Simulation summary

With DFT-r2SCAN, we obtain for RaBi2O6 in P-31m a unit cell volume (9 atoms) of 164.0 Å³.
With DFT-r2SCAN, we obtain for Mg6In5Al in Immm a unit cell volume (24 atoms) of 528.5 Å³ and a volume per atom of 22.02 Å³.
Calculations on Hf2ZrGeO8 in I-42m with DFT-PBEsol yield a unit cell volume (Z = 2) of 256.9 Å³.
With HSE06+D3, we obtain for HfSnS3 in P21/m a unit cell volume (10 atoms) of 230.9 Å³.
Calculations on ordered Sn0.25Ge0.75O2 in C2 with SevenNet-0 (machine-learned potential) yield a unit cell volume (24 atoms) of 397.2 Å³.
With DFT-r2SCAN, we obtain for LuP3O9 in R32 a unit cell volume (hexagonal axes) of 756.2 Å³ and a number of formula units Z of 3.
Calculations on CuZr in Cm with MEAM (force field) yield a unit cell volume of 277.0 Å³ and a number of atoms in the cell of 16.
Calculations on MnGe4SSe4 in R3m with DFT-HSE06 (remark: not the ground state) yield a unit cell volume (hexagonal axes, 30 atoms) of 665.4 Å³ and a volume per atom of 22.18 Å³.
With DFT-PBEsol, we obtain for Ta3V3N4 in P4mm a unit cell volume (Z = 1) of 107.3 Å³.
Calculations on RbCrTe2O8 in P-3 with DFT-PBEsol yield a unit cell volume (12 atoms) of 202.1 Å³ and a volume per atom of 16.84 Å³.
Calculations on Cd4AsSe2I in C2 with MACE-MPA-0+D3(BJ) (machine-learned potential) yield a unit cell volume of 498.1 Å³ and a number of atoms in the cell of 16.
With MACE-MPA-0 (machine-learned potential), we obtain for Th2AlAu3 in P-6m2 a unit cell volume (6 atoms) of 138.4 Å³.
Calculations on B2 CoFe in Pm-3m with EAM (force field) yield a unit cell volume of 22.75 Å³ and a number of atoms in the cell of 2.
With r2SCAN+D3(BJ)-ATM, we obtain for ZnAl5 in P2/m a unit cell volume of 93.13 Å³ and a number of formula units Z of 1.
Calculations on AlPSiS in P3m1 with DFT (LDA) yield a unit cell volume of 82.09 Å³, a number of atoms in the cell of 4 and a volume per atom of 20.52 Å³.
Calculations on LaGe2 in P6/mmm with DFT-r2SCAN yield a unit cell volume of 72.46 Å³ and a number of formula units Z of 1.
Calculations on Hf3Pt12In in P4/mmm with DFT-r2SCAN yield a unit cell volume (Z = 1) of 257.6 Å³ and a volume per atom of 16.10 Å³.
With DFT-HSE06, we obtain for In2AuSn2 in P3m1 a unit cell volume of 131.8 Å³ and a number of formula units Z of 1.
Calculations on Nb2MoO8 in P1 with DFT-r2SCAN yield a unit cell volume of 154.9 Å³, a number of atoms in the cell of 11 and a volume per atom of 14.08 Å³.
Calculations on Li3SbS4 in P-42m with DFT-r2SCAN yield a unit cell volume of 167.3 Å³ and a number of atoms in the cell of 8.
Calculations on MgAg2Sc in Fm-3m with DFT (LDA) yield a unit cell volume of 282.7 Å³, a number of formula units Z of 4 and a volume per atom of 17.67 Å³.
Calculations on Mg4ZnS2Te3 in R3m with PET-OMat-S (machine-learned potential) yield a unit cell volume (hexagonal axes, 30 atoms) of 860.8 Å³ and a volume per atom of 28.69 Å³.
With r2SCAN+rVV10, we obtain for SrCa3Pb2Te6 in C2/m a unit cell volume of 809.5 Å³ and a number of formula units Z of 2.
With DFT-r2SCAN, we obtain for TiFe5 in Cmmm a unit cell volume (12 atoms) of 145.6 Å³.